DFT results

formula, symmetry, system, theory, remark, electron band mass [mₑ]
ScCa2AsO6, Fm-3m, -, r²SCAN, -, 0.54
sodium strontium manganese bromide NaSrMnBr5, C2/c, -, r2SCAN+U+rVV10, -, 0.42
Sr2ScTaO6, P4/mmm, -, GGA-PBEsol, doubtful, 0.43
MnSe5, P2/m, -, r2SCAN+rVV10, -, 0.58
Ag2HgSiSTe3, Cm, -, r²SCAN, -, 0.14
zirconium titanium oxide ZrTi3O8, Pm, "+2.4% [010] uniaxial strain, lateral dimensions fixed", SG4, doubtful, 2.48
potassium samarium holmium telluride K2SmHoTe4, P2/m, -, r2SCAN+rVV10, -, 0.51
Li4Ge5O12, P-1, -, r²SCAN, -, 0.45
Na3Pb2US6, C2/m, -, r²SCAN, -, 26.00
Be4HgSSe4, R3m, -, SOGGA, doubtful, 0.23
silver strontium iodide Ag2SrI4, C2/m, -, SCAN, -, 0.30
CdHfN2, I-42d, -, LAK, -, 0.48
SrCa4P8, C2/m, -, r²SCAN, -, 0.62
CuTeSeCl, P21/c, -, r2SCAN+rVV10, -, 1.00
V4O7F5, P1, -, r2SCAN+U, -, 3.80
PbNa2GeCl6, R3, -, r2SCAN+rVV10, -, 1.20
thallium osmium fluoride TlOsF6, R-3m, -, r²SCAN, -, 20.00
C22H20B2F8N4, P-1, -, r2SCAN+rVV10, -, 2.20
YCu3Se3, R-3, -, r²SCAN, -, 0.86
TlZnBe3F9, P-6c2, -, r²SCAN, -, 0.96
Sr2SO5, C2, -, HSE, -, 1.25
silver iron chloride AgFeCl5, C2/c, -, r2SCAN+U+rVV10, -, 0.64
potassium strontium scandium chloride KSrScCl6, P-31c, -, r2SCAN+rVV10, -, 34.00
HfS3, P21/m, "+3% uniaxial strain along [100], other dimensions held", LDA, -, 0.57
cesium indium telluride CsInTe2, Ama2, -, TASK, -, 1.18
sodium zinc chloride Na2Zn3Cl8, R-3m, -, r²SCAN, -, 0.42
zinc protactinium chloride ZnPaCl6, C2/m, -, r2SCAN+rVV10, -, 3.90
potassium tantalum niobium oxide K2TaNbO6, Cm, +2% axial strain in the [001] direction, TASK, doubtful, 0.64
potassium gold fluoride KAu2F7, C2/c, -, r²SCAN, -, 5.80
Zn2YSbO6, R3, -, HSE, -, 0.33
francium sodium ruthenium fluoride Fr2NaRuF6, Fm-3m, -, r²SCAN, -, 20.00
Zn2Pb3Se2Te3, R3m, -, r²SCAN, -, 0.21